Calculated properties

Q: What does r2SCAN give for La4BiO4(SO4)(OH)S2 (Pc)?
A: The cell volume V is 583.2 Å³ and the number of formula units Z is 2.

Q: What does PET-OMat-S (machine-learned potential) give for YZr2Ni3Al3 (Ima2)?
A: The conventional cell volume is 601.2 Å³ and the number of atoms in the cell is 36.